Crystal & Symmetry & System & Method & Heat-carrier mean free path (median) [nm] & Thermal-conductivity-weighted median phonon group velocity [km s⁻¹] & τ$_{median}$ of heat-conducting phonons [ps] \\
\hline
Rb$_{6}$MgS$_{4}$ & P6$_{3}$mc & at 300 K & r2SCAN+rVV10 & 38 & 1.7 & 17 \\